Calculated properties

CuGaS2 [P4/mmm]; LDA; cell volume (4 atoms): 59.64 Å³; volume per atom: 14.91 Å³
YPd2Si [Pnma]; PBEsol; unit cell volume: 273.6 Å³; number of atoms in the cell: 16
Ta2WOs [Fm-3m]; r2SCAN; unit-cell volume (16 atoms): 261.0 Å³
AgAlPbSe4 [I-4]; PET-OMAD-S (machine-learned potential); unit cell volume: 377.2 Å³; number of formula units Z: 2
Hf4TaNbAl2 [Amm2]; r2SCAN; unit-cell volume (16 atoms): 308.3 Å³; volume per atom: 19.27 Å³
Li5Ti4F18 [R-3]; r2SCAN; unit cell volume (hexagonal axes, 81 atoms): 1194 Å³; volume per atom: 14.74 Å³
Ce2CN2O2 [P-3m1]; SevenNet-0 (machine-learned potential); cell volume (Z = 1): 110.6 Å³
TaPt2Cu [P4/mmm]; r2SCAN; volume of the conventional unit cell (4 atoms): 59.45 Å³
TiNb2CN2 [I4/mmm]; r2SCAN; volume of the unit cell: 127.5 Å³; number of formula units Z: 2
MnPt4Co4 [I4/mmm]; r2SCAN; volume of the conventional unit cell: 241.1 Å³; number of atoms in the cell: 18
Co5Al2Te3 [P63/mmc]; r²SCAN+rVV10; conventional cell volume: 313.6 Å³; number of atoms in the cell: 20
Ti7Ni6 [R-3m]; PBEsol; unit cell volume (hexagonal axes, Z = 3): 514.6 Å³